Calculated properties

amorphous Ni0.52Nb0.19Si0.29 by r²SCAN (remark: a learned potential made the glass) => resistivity ρ at 300 K (Kubo-Greenwood) 190 μΩ-cm
tetragonal ordered CdTe0.5Se0.5 in P-4m2 by r2SCAN with spin-orbit coupling => linear-in-k spin-splitting parameter of the conduction band edge from r²SCAN 0.02 eV Å, relative weight of the Rashba component in the r2SCAN conduction-band-edge spin texture 0.00 %, valley splitting energy at the top of the valence band with the r2SCAN meta-GGA 0.000 meV